Computed values

When AlBr<sub>6</sub>Ti (R-3) is calculated with GAM (remark: another spin order may be lower), the total spin moment is 1.00 μB per formula unit.
We ran r²SCAN on K<sub>2</sub>O<sub>6</sub>TcW (P-6m2) and found that its total spin moment is 0.00 μB per formula unit.
We ran optB86b-vdW on A15 GeV<sub>3</sub> (Pm-3n) and found that its total spin moment is 0.00 μB per formula unit.
When Cr<sub>2</sub>La<sub>2</sub>O<sub>3</sub>S<sub>2</sub> (I4/mmm) is calculated with WC (remark: not the ground state), the total spin moment is 7.73 μB per formula unit.